DFT results

Formula & Space group & Method & Result \\
\hline
tetragonal CsMgMnBi2 & I-4m2 & r²SCAN & cell volume V (10 atoms) 350.3 Å³ \\
Zr2I3Br & Pmn21 & r2SCAN+rVV10 & cell volume V 369.6 Å³; number of formula units Z 2; volume per atom 30.80 Å³ \\
Y2WO6 & C2/m & r²SCAN & cell volume V (Z = 2) 283.7 Å³ \\
rhombohedral In3GaP4 & R3m & WC & cell volume V (hexagonal axes) 589.2 Å³; number of formula units Z 3 \\
tetragonal AgGa5Te8 & P-42m & r2SCAN+rVV10 & cell volume V (14 atoms) 430.9 Å³ \\
cubic Zn2Ge & Fm-3m & PET-OMat-S (machine-learned potential) & cell volume V 221.5 Å³; number of atoms in the cell 12; volume per atom 18.46 Å³ \\
ScZrSi4 & F-43m & HSE06 & cell volume V (Z = 4) 366.6 Å³ \\
orthorhombic NaLaHf2O6 & Amm2 & PBE & cell volume V (Z = 2) 278.6 Å³; volume per atom 13.93 Å³ \\
cubic LiCu2Si & Fm-3m & r²SCAN & cell volume V 185.3 Å³; number of formula units Z 4 \\
tetragonal In2BiAs & P-4m2 & PET-MAD-S 1.6 (machine-learned potential) & cell volume V (4 atoms) 132.3 Å³ \\
CuSnBi & P63mc & r²SCAN & cell volume V (Z = 2) 148.7 Å³ \\
trigonal Sr2CdZnO2S2 & P3m1 & LDA+U & cell volume V 152.7 Å³; number of formula units Z 1 \\
cubic AgBC4P4 & P-43m & MS0 & cell volume V 274.6 Å³; number of formula units Z 1 \\
monoclinic CaPt2SnSb & P21/m & r²SCAN & cell volume V (Z = 2) 223.6 Å³ \\
rhombohedral NdBr2F & R3m & r2SCAN+rVV10 & cell volume V (hexagonal axes, 12 atoms) 307.3 Å³ \\
hexagonal Hf6IrAs2 & P-62m & r²SCAN & cell volume V (Z = 1) 174.0 Å³ \\
Zr36In18N19 & P3m1 & r²SCAN & cell volume V (73 atoms) 1265 Å³; volume per atom 17.33 Å³ \\
cubic MgAuIn & F-43m & MS2 & cell volume V 264.7 Å³; number of atoms in the cell 12; volume per atom 22.06 Å³ \\
tetragonal Ag2BrI & P42cm & rVV10 & cell volume V (8 atoms) 252.3 Å³ \\
trigonal ZrSi3S8 & P-3m1 & r2SCAN+D3(BJ) & cell volume V 232.2 Å³; number of atoms in the cell 12 \\
Ta2PtNiCu2Al2 & P-4m2 & rVV10 & cell volume V 118.4 Å³; number of atoms in the cell 8 \\
orthorhombic Sr3AlGe2 & Pnma & r²SCAN & cell volume V 729.8 Å³; number of atoms in the cell 24; volume per atom 30.41 Å³ \\
CdPaI2F6 & Cmmm & r2SCAN+rVV10 & cell volume V 457.6 Å³; number of formula units Z 2 \\
tetragonal LiMn4Ge3Te8 & P4mm & r²SCAN & cell volume V (16 atoms) 464.0 Å³ \\
trigonal LiBaLaHf3O9 & P3m1 & PBE & cell volume V 216.2 Å³; number of formula units Z 1; volume per atom 14.41 Å³ \\
Zr5Ni3 & P4/mmm & HSEsol+SOC & cell volume V 140.3 Å³; number of formula units Z 1 \\
orthorhombic MgIrRuNiC & Pmmm & PBEsol & cell volume V (Z = 1) 61.46 Å³ \\
monoclinic Ag3ZnF6 & P21/c & r²SCAN & cell volume V (Z = 2) 271.0 Å³; volume per atom 13.55 Å³ \\
hcp cobalt & - & PBE0 & cell volume V 25.36 Å³; number of atoms in the cell 2 \\
Zr3Ir6Si5 & Pmmn & r²SCAN & cell volume V 439.6 Å³; number of atoms in the cell 28 \\
tetragonal BeMgSn2As4 & I-42m & PET-OMat-S+D3(BJ) (machine-learned potential) & cell volume V 391.0 Å³; number of atoms in the cell 16 \\
rhombohedral Zn2Mg2SeTe3 & R3m & r²SCAN & cell volume V (hexagonal axes) 703.3 Å³; number of atoms in the cell 24 \\